Zn2CoSn [No. 194] was studied in MS-PBEl, where its D(E) averaged from about 0.2 eV below to about 0.2 eV above EF equals 0.351 states/eV per atom. Within r²SCAN, Ta6V2Pd [No. 71] is found to have a D(E) averaged from about 0.2 eV below to about 0.2 eV above EF of 0.831 states/eV per atom. Within HSE06, a (110) film of LaAgCu (about 8 Å thick (on the ordered crystal's own axes), with Y for the outermost La) is found to have a D(E) averaged from about 0.2 eV below to about 0.2 eV above EF of 0.519 states/eV per atom. Within r²SCAN, Nb6W [No. 12] is found to have a D(E) averaged from about 0.2 eV below to about 0.2 eV above EF of 1.199 states/eV per atom. Within TPSS, Ge2S3Te [P3m1] is found to have a D(E) averaged from about 0.2 eV below to about 0.2 eV above EF of 0.355 states/eV per atom. NiAu4Cd [No. 123] was studied in PBEsol, where its D(E) averaged from about 0.2 eV below to about 0.2 eV above EF equals 0.440 states/eV per atom. Within PBEsol, the (110) facet of TiIr2In [No. 123] (4.2 Å film) is found to have a D(E) averaged from about 0.2 eV below to about 0.2 eV above EF of 0.846 states/eV per atom. Bi3Sb2Te [P-3m1] was studied in HSEsol, where its D(E) averaged from about 0.2 eV below to about 0.2 eV above EF equals 0.548 states/eV per atom. Within HSE06, TaWTi2C4 [No. 156] (on the lattice of TaWMo2C4) is found to have a D(E) averaged from about 0.2 eV below to about 0.2 eV above EF of 0.294 states/eV per atom. Al4NAs3 [No. 38] (+1.5% biaxial strain in the (001) plane) was studied in r²SCAN (remark: doubtful: the average over energy may be far from the value at the Fermi level itself, and can even change the other way), where its D(E) averaged from about 0.2 eV below to about 0.2 eV above EF equals 0.079 states/eV per atom. PtWSe4 [No. 166] was studied in LDA, where its D(E) averaged from about 0.2 eV below to about 0.2 eV above EF equals 0.235 states/eV per atom. Hf5MoRu4 [No. 123] was studied in r²SCAN, where its D(E) averaged from about 0.2 eV below to about 0.2 eV above EF equals 0.431 states/eV per atom.